Calculated properties

r2SCAN+U predicts that CuFeO2 (Amm2) has a gain of the lowest order found, collinear or not, over the try's own of 4.9 meV per magnetic atom, a gain of a non-collinear order with the crystal held of 4.0 meV per magnetic atom, an angle between the nearest spins that lie on no one line of 120 °, a gain of a non-collinear order over the lowest collinear one of 4.9 meV per magnetic atom, a gain of a non-coplanar order over the lowest flat or collinear one of 0.0 meV per magnetic atom and a lead of the lowest order, collinear or not, over parallel spins of 126 meV per magnetic atom.
r2SCAN+U gives Fe₃SrRbO₆ (P2₁, monoclinic) a gain of the lowest order found, collinear or not, over the try's own of 18.5 meV per magnetic atom, a gain of a non-collinear order with the crystal held of 15.8 meV per magnetic atom, an angle between the nearest spins that lie on no one line of 137 °, a gain of a non-collinear order over the lowest collinear one of 18.5 meV per magnetic atom, a gain of a non-coplanar order over the lowest flat or collinear one of 0.0 meV per magnetic atom and a lead of the lowest order, collinear or not, over parallel spins of 291 meV per magnetic atom.